formula, space group, theory, remark, result
trigonal CaInAlF6 (calcium indium aluminum fluoride), "P312, #149", DFT-r2SCAN, signs depend on the cell's orientation, second-order non-linear optical coefficient d22 0.80 pm/V
Sr4Al6O12Te, I-43m, DFT-r2SCAN, signs depend on the cell's orientation, second-order non-linear optical coefficient d14 -1.12 pm/V
hexagonal Ba12Cl5F19, "P-62m, #189", DFT-r2SCAN, signs depend on the cell's orientation, second-order non-linear optical coefficient d11 0.13 pm/V
Sn4SeS3, Pm, DFT-r2SCAN, signs depend on the cell's orientation, second-order non-linear optical coefficient d33 -15.2 pm/V; second-order non-linear optical coefficient d12 12.4 pm/V; second-order non-linear optical coefficient d11 6.66 pm/V; second-order non-linear optical coefficient d32 6.30 pm/V; second-order non-linear optical coefficient d31 2.06 pm/V; second-order non-linear optical coefficient d13 0.94 pm/V
orthorhombic LiSrTa2O6(OH), "Ama2, #40", DFT-r2SCAN, signs depend on the cell's orientation, second-order non-linear optical coefficient d32 -3.21 pm/V; second-order non-linear optical coefficient d33 -3.09 pm/V; second-order non-linear optical coefficient d31 -2.90 pm/V
tetragonal AgIn5Se8 (silver indium selenide), "P-42m, #111", DFT-r2SCAN, signs depend on the cell's orientation, second-order non-linear optical coefficient d14 -50.3 pm/V
monoclinic Li2ZnGeO4 (lithium zinc germanate), "Pc, #7", DFT-r2SCAN, signs depend on the cell's orientation, second-order non-linear optical coefficient d11 1.21 pm/V; second-order non-linear optical coefficient d13 -0.51 pm/V; second-order non-linear optical coefficient d31 0.33 pm/V; second-order non-linear optical coefficient d32 -0.16 pm/V; second-order non-linear optical coefficient d33 0.06 pm/V; second-order non-linear optical coefficient d12 -0.02 pm/V